{"compound": "Heusler GaNbNi2", "space_group": "Fm-3m, No. 225", "method": "r²SCAN+rVV10", "formation energy per atom [eV atom⁻¹]": -0.37}
{"compound": "BiCl2KO4S", "space_group": "P2_12_12_1, No. 19", "method": "r2SCAN meta-GGA", "K/G": 1.86, "longitudinal elastic wave velocity (v_l) [km s⁻¹]": 3.23, "transverse sound velocity [km s⁻¹]": 1.81, "average sound velocity [km s⁻¹]": 2.01, "Debye temperature θ_D [K]": 221, "minimum lattice thermal conductivity [W m⁻¹ K⁻¹]": 0.52}
{"compound": "Bi2S2Se", "space_group": "Immm, No. 71", "system": "holes in the valence band", "method": "HSE06 + SOC", "600 K Seebeck coefficient when doped to 1e+18 carriers per cubic centimeter [μV/K]": 325, "600 K Seebeck coefficient when doped to 1e+19 carriers per cubic centimeter [μV/K]": 342, "600 K Seebeck coefficient when doped to 1e+20 carriers per cubic centimeter [μV/K]": 187, "600 K Seebeck coefficient when doped to 1e+21 carriers per cubic centimeter [μV/K]": 70}
{"compound": "Sb2SrZn2", "space_group": "P-3m1, No. 164", "system": "Sb vacancy", "method": "HSE06 hybrid DFT", "remark": "further charges may be stable", "(+1/0) CTL above the VBM [eV]": 0.38, "(+1/0) CTL below the CBM [eV]": 0.00}
{"compound": "BeCu4S5", "space_group": "R3m, No. 160", "system": "-0.5% biaxial strain in the (11-20) plane", "method": "r2SCAN meta-GGA", "V/N [Å3/atom]": 16.6}
{"compound": "SiC(110) (F-43m) grown on cubic BP(110)", "method": "HSE06 hybrid DFT", "VBO (SiC relative to BP) [eV]": -1.62}
{"compound": "α-quartz SiO2", "space_group": "P3221", "system": "+1.2% shear strain between [11-20] and [0001]", "method": "HSE06 hybrid DFT", "calculated band gap [eV]": 7.68, "expt.": "unstrained SiO2 (quartz, P3121): band gap = 9.0 eV (approximate)"}
{"compound": "Pt2Sr3", "space_group": "R-3, No. 148", "method": "r2SCAN meta-GGA", "formation energy per atom [eV atom⁻¹]": -0.81}